Simulation summary

TiO$_{2}$ in P$\bar{3}$m1, No. 164 by r²SCAN → unit-cell volume 125.2 Å³, number of atoms in the cell 12
HgF$_{2}$ in Fm$\bar{3}$m, No. 225 by vdW-DF2 → unit-cell volume (Z = 4) 188.8 Å³
BaVAs2O8 in C2/m by PBEsol → unit-cell volume (Z = 2) 342.1 Å³
Na2PoI6 in I4/m by PBEsol → unit-cell volume 717.1 Å³, number of formula units Z 2
RhSn in P$\bar{6}$2m, No. 189 by PBEsol → unit-cell volume (Z = 3) 115.1 Å³
tetragonal PbWO$_{4}$ by PBEsol → unit-cell volume (Z = 4) 355.6 Å³
Li$_{2}$CdSnS$_{4}$ in I$\bar{4}$2m, No. 121 by PBEsol+D3(BJ) → unit-cell volume (Z = 2) 343.3 Å³
AgHg$_{2}$InSe$_{4}$ in P1, No. 1 by r²SCAN → unit-cell volume 462.2 Å³, number of formula units Z 2, volume per atom 28.89 Å³
Y5Mo2O12 in C2/m by PBE → unit-cell volume 508.4 Å³, number of atoms in the cell 38
NaGaTa(PO4)3 in R3c by r²SCAN → unit-cell volume (hexagonal axes) 1393 Å³, number of atoms in the cell 108, volume per atom 12.90 Å³
Li$_{2}$Se in C2/m, No. 12 by r²SCAN → unit-cell volume (Z = 10) 542.4 Å³, volume per atom 18.08 Å³
Au$_{8}$OF$_{6}$ in R$\bar{3}$, No. 148 by HSE06 → unit-cell volume (hexagonal axes) 764.6 Å³, number of formula units Z 3
ordered PbSe$_{0.5}$S$_{0.5}$ in P4/mmm, No. 123 by PBE → unit-cell volume 114.5 Å³, number of atoms in the cell 4
La2C2Te in Cmcm by r2SCAN+rVV10 → unit-cell volume (Z = 4) 470.8 Å³, volume per atom 23.54 Å³
ZrTaSi$_{2}$ in P2$_{1}$/m, No. 11 by r²SCAN → unit-cell volume 130.2 Å³, number of formula units Z 2, volume per atom 16.27 Å³
C18H10S2 in P21/c by LDA → unit-cell volume 573.2 Å³, number of atoms in the cell 60, volume per atom 9.553 Å³
CaNiGe$_{2}$ in Cmcm, No. 63 by r²SCAN → unit-cell volume 291.4 Å³, number of formula units Z 4, volume per atom 18.21 Å³
MgZnF4 in I41/a by PBE → unit-cell volume (24 atoms) 278.4 Å³, volume per atom 11.60 Å³
V$_{5}$CN$_{4}$ in R$\bar{3}$m, No. 166 by r²SCAN → unit-cell volume (hexagonal axes) 260.5 Å³, number of atoms in the cell 30, volume per atom 8.684 Å³
CrTiCN in Cm, No. 8 by PW91 → unit-cell volume (8 atoms) 75.07 Å³, volume per atom 9.384 Å³
ScCr$_{2}$ in P6$_{3}$/mmc, No. 194 by r²SCAN → unit-cell volume 176.8 Å³, number of atoms in the cell 12
Sb$_{4}$S$_{3}$Te$_{3}$ in Cm, No. 8 by PBE+D3(BJ) → unit-cell volume 553.0 Å³, number of formula units Z 2
WGeSi in Cmcm, No. 63 by r²SCAN → unit-cell volume 171.2 Å³, number of atoms in the cell 12
wurtzite MnO by r2SCAN+U → unit-cell volume (Z = 2) 53.20 Å³
HgTe in F$\bar{4}$3m, No. 216 by Stillinger-Weber (force field) → unit-cell volume (Z = 4) 269.6 Å³, volume per atom 33.70 Å³
GaAl$_{4}$BN$_{6}$ in P3m1, No. 156 by PET-OMat-S (machine-learned potential) → unit-cell volume 121.1 Å³, number of formula units Z 1
ordered Ta$_{0.25}$Nb$_{0.75}$O$_{2}$ in Pmmm, No. 47 by MACE-MPA-0 (machine-learned potential) → unit-cell volume 146.3 Å³, number of atoms in the cell 12, volume per atom 12.19 Å³
MgInAlSe$_{3}$S in P1, No. 1 by PBEsol → unit-cell volume (7 atoms) 181.4 Å³
Cu$_{6}$Si in R$\bar{3}$m, No. 166 by HISS+SOC → unit-cell volume (hexagonal axes, 21 atoms) 250.5 Å³
Co$_{4}$Ti$_{3}$Mn in Im$\bar{3}$m, No. 229 by r²SCAN → unit-cell volume (16 atoms) 205.6 Å³
LuPd$_{2}$Au in C2/m, No. 12 by HSE06 → unit-cell volume 138.7 Å³, number of formula units Z 2
BaAg$_{6}$P$_{2}$ in P4/mmm, No. 123 by r²SCAN → unit-cell volume 182.2 Å³, number of formula units Z 1, volume per atom 20.24 Å³